| Compound | Symmetry | Functional | Average C_abs/V of a small sphere in water (λ = 400–700 nm) [μm² per μm³] |
|---|---|---|---|
| bismuth ruthenate | No. 227 | DFT (r2SCAN) | 10.1 |